DFT results

Formula & Space group & Functional & Remark & Result \\
\hline
CsLiTeCl$_6$ & P312 & r2SCAN+D4 & - & unit cell volume (Z = 1) 296.4 Å³ \\
Cd4ZnSeS4 & Cm & Stillinger-Weber (force field) & - & unit cell volume (20 atoms) 485.4 Å³ \\
HfTe2 & P63mc & rev-vdW-DF2 & - & unit cell volume 182.6 Å³; number of atoms in the cell 6 \\
PtCoO$_2$ & R$\bar{3}$m & HSE06 & - & unit cell volume (hexagonal axes, Z = 3) 121.9 Å³; volume per atom 10.16 Å³ \\
SrPb2Te3 & Immm & PET-OMat-S (machine-learned potential) & - & unit cell volume (Z = 2) 436.6 Å³; volume per atom 36.38 Å³ \\
Br$_2$ICl & C2/m & LDA & - & unit cell volume (16 atoms) 465.4 Å³ \\
Ti$_2$OsIrCu$_2$ & P4mm & PBE & - & unit cell volume (Z = 1) 84.60 Å³ \\
La$_3$Ti$_2$N$_5$I$_2$ & I4/mmm & r2SCAN & - & unit cell volume 475.7 Å³; number of atoms in the cell 24 \\
magnesium silicon nitride & P4$_1$2$_1$2 & r2SCAN & - & unit cell volume 173.6 Å³; number of atoms in the cell 16; volume per atom 10.85 Å³ \\
SnHf$_3$O$_8$ & P3m1 & LDA & - & unit cell volume 348.4 Å³; number of formula units Z 1 \\
NiW$_2$O$_7$ & C2/m & r2SCAN+U+rVV10 & - & unit cell volume 296.4 Å³; number of formula units Z 2 \\
triiron tetraselenide & Fd$\bar{3}$m & SevenNet-0 (machine-learned potential) & not the ground state & unit cell volume 1027 Å³; number of atoms in the cell 56; volume per atom 18.33 Å³ \\
CdAlSbS & Pca2$_1$ & r2SCAN & - & unit cell volume 433.0 Å³; number of atoms in the cell 16 \\
niobium pentafluoride & C2/m & optB86b-vdW & - & unit cell volume 683.5 Å³; number of atoms in the cell 48; volume per atom 14.24 Å³ \\
Ca4MoW2SeO16 & P2 & PBEsol & - & unit cell volume (24 atoms) 302.5 Å³; volume per atom 12.60 Å³ \\
scandium monogermanide & Cmcm & r2SCAN & - & unit cell volume (Z = 4) 152.5 Å³ \\
Hf$_2$V$_2$N$_3$ & Imm2 & PBEsol & - & unit cell volume 158.1 Å³; number of atoms in the cell 14; volume per atom 11.29 Å³ \\
HfSn$_3$SSe$_7$ & P3m1 & rVV10 & - & unit cell volume 316.2 Å³; number of formula units Z 1; volume per atom 26.35 Å³ \\
Be$_4$B$_6$O$_{13}$ & R3m & HSE06 & - & unit cell volume (hexagonal axes) 523.0 Å³; number of atoms in the cell 69 \\
CaAuZn$_2$Ga & I4mm & PBEsol+D3(BJ) & - & unit cell volume 182.4 Å³; number of formula units Z 2 \\
titanium & Pm$\bar{3}$n & r2SCAN & - & unit cell volume 142.0 Å³; number of atoms in the cell 8 \\
BaMg$_2$Br$_6$ & P$\bar{3}$1m & r2SCAN+rVV10 & - & unit cell volume (9 atoms) 285.6 Å³ \\
zinc-blende aluminum phosphide & - & BLYP & - & unit cell volume (Z = 4) 175.7 Å³; volume per atom 21.96 Å³ \\
LiFe$_2$P$_2$ & Fmmm & PBEsol & - & unit cell volume 247.6 Å³; number of atoms in the cell 20; volume per atom 12.38 Å³ \\
CsPO$_2$S & P$\bar{1}$ & r2SCAN+rVV10 & - & unit cell volume (20 atoms) 453.0 Å³; volume per atom 22.65 Å³ \\
OsO2 & P42/mnm & optB86b-vdW & - & unit cell volume 64.38 Å³; number of formula units Z 2 \\
zinc-blende InP & F-43m & PBEsol & - & unit cell volume 203.1 Å³; number of formula units Z 4; volume per atom 25.39 Å³ \\
ScTa2Ga4 & I4/mmm & MACE-MPA-0 (machine-learned potential) & - & unit cell volume (14 atoms) 240.8 Å³ \\
In$_3$AsSe$_3$ & P3m1 & r2SCAN+rVV10 & - & unit cell volume (7 atoms) 193.8 Å³; volume per atom 27.69 Å³ \\
Bi$_4$TaV$_3$O$_{16}$ & P2 & r2SCAN+U & - & unit cell volume 322.6 Å³; number of atoms in the cell 24; volume per atom 13.44 Å³ \\
Sn2S3Se & R-3m & PET-OMAD-S (machine-learned potential) & - & unit cell volume (hexagonal axes) 851.9 Å³; number of atoms in the cell 36 \\
VW$_3$ & Fm$\bar{3}$m & PBE & - & unit cell volume (Z = 4) 247.2 Å³; volume per atom 15.45 Å³ \\